Calculated properties

Cs2PdH2 [I4/mmm]
functional: GGA-PBEsol
magnetic moment: 0.00 μB/formula unit

MnIr2Se4 [Fd-3m]
functional: r2SCAN+rVV10
magnetic moment: 0.00 μB/formula unit

CoGaSb2 [Pm]
functional: r2SCAN+rVV10
magnetic moment: 0.45 μB/formula unit

Al₄CoNi₂Pt [#99]
functional: HSE
remark: another spin order may be lower
magnetic moment: 1.43 μB/formula unit

Mg₆Rh₅ [#71]
functional: r²SCAN
magnetic moment: 0.00 μB/formula unit

montroseite vanadium(III) oxide hydroxide
functional: r2SCAN+U
magnetic moment: 2.0 μB/formula unit

FGdO₁₅Zr₇ [#8]
functional: r²SCAN
remark: the magnetic order is undecided
magnetic moment: 7.00 μB/formula unit

LaMnO₆SbSr [#7]
functional: r²SCAN
magnetic moment: 0.00 μB/formula unit

AgCo₂ [#139]
functional: LDA
remark: another spin order may be lower
magnetic moment: 3.20 μB/formula unit

K₂RuCl₆ (dipotassium hexachlororuthenate) [#164]
functional: GGA-PBEsol
remark: another spin order may be lower
magnetic moment: 2.00 μB/formula unit

FeMoNi [#12]
functional: r²SCAN
magnetic moment: 2.11 μB/formula unit

Al₇As₇Ga₆MoOSb₆ [#1]
functional: r2SCAN+rVV10
remark: the magnetic order is undecided
magnetic moment: 4.00 μB/formula unit

Mn3Sn [P63/mmc]
functional: GGA-PBEsol
remark: other calculations of this phase find no net moment
magnetic moment: 5.24 μB/formula unit

BeMn₄Se₃Te₂ [#44]
functional: GGA-PBEsol
remark: not the ground state
magnetic moment: 19.42 μB/formula unit

Br₈NaNpTl₂ [#10]
functional: r2SCAN+rVV10
magnetic moment: 0.00 μB/formula unit

CF₂Sc₂ [#164]
functional: r2SCAN+rVV10
magnetic moment: 0.00 μB/formula unit

AsKMgO₄ [#7]
functional: r²SCAN
magnetic moment: 0.00 μB/formula unit

FeMn₃Ta₂ [#194]
functional: r²SCAN
magnetic moment: 0.00 μB/formula unit

Co₂Fe₃Mn [#65]
functional: GGA-PBEsol
remark: another spin order may be lower
magnetic moment: 12.88 μB/formula unit

TlGd4Al3Ta2O16 [P21/c]
functional: r²SCAN
remark: the magnetic order is undecided
magnetic moment: 0.00 μB/formula unit

Sr9Sn3O2 [P-3m1]
functional: r²SCAN
magnetic moment: 0.00 μB/formula unit

Cu₂Ga₂Sm [#139]
functional: r²SCAN
remark: 4f moments left out
magnetic moment: 0.00 μB/formula unit

CrO(PO4) [Pnma]
functional: r2SCAN+U
magnetic moment: 0.00 μB/formula unit

NiAs-type chromium monoantimonide [#194]
functional: GGA-PBE
remark: other calculations of this phase find no net moment
magnetic moment: 2.83 μB/formula unit